{"compound": "SnGa2Ag9", "space_group": "No. 123", "method": "r²SCAN", "G [GPa]": 22.8, "elastic modulus [GPa]": 63.2, "ν": 0.39, "crystal density [g/cm³]": 9.67, "bulk modulus of elasticity [GPa]": 93.9, "Ranganathan–Ostoja-Starzewski anisotropy index": 1.6}
{"compound": "Mn2NiO6", "space_group": "No. 12", "method": "r²SCAN+U+rVV10", "G [GPa]": 52.1, "elastic modulus [GPa]": 128, "ν": 0.23, "crystal density [g/cm³]": 4.79, "bulk modulus of elasticity [GPa]": 44.6, "Ranganathan–Ostoja-Starzewski anisotropy index": 13}
{"compound": "O2SbCl2F6", "space_group": "No. 2", "method": "r²SCAN+rVV10", "G [GPa]": 4.8, "elastic modulus [GPa]": 12.8, "ν": 0.34, "crystal density [g/cm³]": 3.17, "bulk modulus of elasticity [GPa]": 11.8, "Ranganathan–Ostoja-Starzewski anisotropy index": 11}
{"compound": "La3Mg4In4", "space_group": "Immm", "method": "r²SCAN", "G [GPa]": 37.2, "elastic modulus [GPa]": 89.6, "ν": 0.20, "crystal density [g/cm³]": 5.36, "bulk modulus of elasticity [GPa]": 50.1, "Ranganathan–Ostoja-Starzewski anisotropy index": 0.41}
{"compound": "TaFeO4", "space_group": "No. 109", "method": "r²SCAN+U", "G [GPa]": 104, "elastic modulus [GPa]": 271}
{"compound": "PtRhZr6", "space_group": "No. 139", "method": "r²SCAN", "G [GPa]": 51.6, "elastic modulus [GPa]": 136, "ν": 0.32, "crystal density [g/cm³]": 8.58, "bulk modulus of elasticity [GPa]": 121, "Ranganathan–Ostoja-Starzewski anisotropy index": 0.35}
{"compound": "Zn2Cu4Ni3", "space_group": "No. 12", "method": "r²SCAN", "G [GPa]": 60.3, "elastic modulus [GPa]": 162, "ν": 0.34, "crystal density [g/cm³]": 9.09, "bulk modulus of elasticity [GPa]": 172, "Ranganathan–Ostoja-Starzewski anisotropy index": 1.9}
{"compound": "Au7Hg", "space_group": "P-6m2", "method": "r²SCAN", "G [GPa]": 17, "elastic modulus [GPa]": 48}
{"compound": "PtSr2Si2", "space_group": "No. 12", "method": "r²SCAN", "G [GPa]": 26.2, "elastic modulus [GPa]": 68.3, "ν": 0.30, "crystal density [g/cm³]": 5.81, "bulk modulus of elasticity [GPa]": 55.6, "Ranganathan–Ostoja-Starzewski anisotropy index": 1.4}
{"compound": "langasite-type TaGa3Sr3Si2O14", "method": "r²SCAN", "G [GPa]": 50.7, "elastic modulus [GPa]": 131, "ν": 0.29, "crystal density [g/cm³]": 5.11, "bulk modulus of elasticity [GPa]": 105, "Ranganathan–Ostoja-Starzewski anisotropy index": 0.09, "experiment": "density 5.12 g/cm³ (langasite type, single crystal, 298 K)"}
{"compound": "AgSO4", "space_group": "No. 2", "method": "r²SCAN", "G [GPa]": 16.3, "elastic modulus [GPa]": 41.6, "ν": 0.27, "crystal density [g/cm³]": 4.13, "bulk modulus of elasticity [GPa]": 25.0, "Ranganathan–Ostoja-Starzewski anisotropy index": 5.0}
{"compound": "LaAu2S4O16", "space_group": "No. 12", "method": "r²SCAN", "G [GPa]": 24.0, "elastic modulus [GPa]": 59.1, "ν": 0.23, "crystal density [g/cm³]": 4.46, "bulk modulus of elasticity [GPa]": 27.5, "Ranganathan–Ostoja-Starzewski anisotropy index": 1.7}
{"compound": "SrVH2O", "space_group": "I4/mcm", "method": "r²SCAN", "G [GPa]": 71.6, "elastic modulus [GPa]": 173, "ν": 0.21, "crystal density [g/cm³]": 4.59, "bulk modulus of elasticity [GPa]": 98.1, "Ranganathan–Ostoja-Starzewski anisotropy index": 0.08}
{"compound": "GaZnCu2Te4", "space_group": "No. 121", "method": "r²SCAN+rVV10", "G [GPa]": 19.8, "elastic modulus [GPa]": 53.2, "ν": 0.35, "crystal density [g/cm³]": 6.05, "bulk modulus of elasticity [GPa]": 57.8, "Ranganathan–Ostoja-Starzewski anisotropy index": 0.76}
{"compound": "MgCaBa4", "space_group": "No. 123", "method": "r²SCAN", "G [GPa]": 6.7, "elastic modulus [GPa]": 16.7, "ν": 0.25, "crystal density [g/cm³]": 3.11, "bulk modulus of elasticity [GPa]": 10.9, "Ranganathan–Ostoja-Starzewski anisotropy index": 1.6}
{"compound": "Pt3RuSc4", "space_group": "No. 139", "method": "r²SCAN", "G [GPa]": 52.6, "elastic modulus [GPa]": 141, "ν": 0.34, "crystal density [g/cm³]": 10.4, "bulk modulus of elasticity [GPa]": 152, "Ranganathan–Ostoja-Starzewski anisotropy index": 0.21}
{"compound": "Zn2Ag3Mg", "space_group": "No. 123", "method": "r²SCAN", "G [GPa]": 31.0, "elastic modulus [GPa]": 83.6, "ν": 0.35, "crystal density [g/cm³]": 8.12, "bulk modulus of elasticity [GPa]": 91.0, "Ranganathan–Ostoja-Starzewski anisotropy index": 4.6}
{"compound": "Sn4Pd4Ba", "space_group": "No. 87", "method": "r²SCAN", "G [GPa]": 24.4, "elastic modulus [GPa]": 66.8, "ν": 0.37, "crystal density [g/cm³]": 7.94, "bulk modulus of elasticity [GPa]": 84.1, "Ranganathan–Ostoja-Starzewski anisotropy index": 2.8}
{"compound": "Rh2MgSr2", "space_group": "No. 71", "method": "r²SCAN", "G [GPa]": 25.4, "elastic modulus [GPa]": 66.4, "ν": 0.31, "crystal density [g/cm³]": 5.64, "bulk modulus of elasticity [GPa]": 56.4, "Ranganathan–Ostoja-Starzewski anisotropy index": 0.34}
{"compound": "LiNd2HO3", "space_group": "Immm", "method": "r²SCAN", "G [GPa]": 95.0, "elastic modulus [GPa]": 234, "ν": 0.23, "crystal density [g/cm³]": 7.02, "bulk modulus of elasticity [GPa]": 146, "Ranganathan–Ostoja-Starzewski anisotropy index": 0.14}
{"compound": "LaFeO4", "space_group": "I41/amd", "method": "r²SCAN+U", "G [GPa]": 28.2, "elastic modulus [GPa]": 77.6, "ν": 0.38, "crystal density [g/cm³]": 4.76, "bulk modulus of elasticity [GPa]": 97.6, "Ranganathan–Ostoja-Starzewski anisotropy index": 9.0}
{"compound": "Fe4Ti3Si4", "space_group": "No. 71", "method": "r²SCAN", "G [GPa]": 88.0, "elastic modulus [GPa]": 221, "ν": 0.26, "crystal density [g/cm³]": 5.43, "bulk modulus of elasticity [GPa]": 152, "Ranganathan–Ostoja-Starzewski anisotropy index": 0.54}
{"compound": "Y4CoB14", "space_group": "P4/mnc", "method": "r²SCAN", "G [GPa]": 163, "elastic modulus [GPa]": 381, "ν": 0.17, "crystal density [g/cm³]": 4.81, "bulk modulus of elasticity [GPa]": 190, "Ranganathan–Ostoja-Starzewski anisotropy index": 0.07}
{"compound": "Ga3CoMg2", "space_group": "No. 63", "method": "r²SCAN", "G [GPa]": 46.2, "elastic modulus [GPa]": 117, "ν": 0.26, "crystal density [g/cm³]": 5.60, "bulk modulus of elasticity [GPa]": 81.1, "Ranganathan–Ostoja-Starzewski anisotropy index": 0.61}
{"compound": "La2CF2", "space_group": "No. 164", "method": "r²SCAN", "G [GPa]": 48.9, "elastic modulus [GPa]": 126, "ν": 0.29, "crystal density [g/cm³]": 5.97, "bulk modulus of elasticity [GPa]": 101, "Ranganathan–Ostoja-Starzewski anisotropy index": 0.06}
{"compound": "AgRuP2O8", "space_group": "No. 12", "method": "r²SCAN", "G [GPa]": 32.3, "elastic modulus [GPa]": 80.3, "ν": 0.24, "crystal density [g/cm³]": 4.40, "bulk modulus of elasticity [GPa]": 34.3, "Ranganathan–Ostoja-Starzewski anisotropy index": 5.9}
{"compound": "GaKGeSe4", "space_group": "No. 82", "method": "r²SCAN+rVV10", "G [GPa]": 10, "elastic modulus [GPa]": 26}
{"compound": "AuPd4Mg", "space_group": "No. 65", "method": "r²SCAN", "G [GPa]": 51.4, "elastic modulus [GPa]": 139, "ν": 0.35, "crystal density [g/cm³]": 11.6, "bulk modulus of elasticity [GPa]": 154, "Ranganathan–Ostoja-Starzewski anisotropy index": 1.4}
{"compound": "Zr2CrBa3O9", "space_group": "No. 12", "method": "r²SCAN+U", "G [GPa]": 104, "elastic modulus [GPa]": 258, "ν": 0.24, "crystal density [g/cm³]": 6.33, "bulk modulus of elasticity [GPa]": 165, "Ranganathan–Ostoja-Starzewski anisotropy index": 0.01}
{"compound": "Heusler MnPd2Ge", "space_group": "No. 225", "method": "r²SCAN", "G [GPa]": 23.1, "elastic modulus [GPa]": 65.9, "ν": 0.43, "crystal density [g/cm³]": 9.55, "bulk modulus of elasticity [GPa]": 148, "Ranganathan–Ostoja-Starzewski anisotropy index": 9.8}
{"compound": "RuZr2Sc", "space_group": "No. 71", "method": "r²SCAN", "G [GPa]": 61.7, "elastic modulus [GPa]": 155, "ν": 0.26, "crystal density [g/cm³]": 6.70, "bulk modulus of elasticity [GPa]": 107, "Ranganathan–Ostoja-Starzewski anisotropy index": 0.22}
{"compound": "ordered Sc3AsSe1.5S0.5", "space_group": "No. 12", "method": "r²SCAN", "G [GPa]": 57.4, "elastic modulus [GPa]": 142, "ν": 0.24, "crystal density [g/cm³]": 4.76, "bulk modulus of elasticity [GPa]": 90.0, "Ranganathan–Ostoja-Starzewski anisotropy index": 0.62}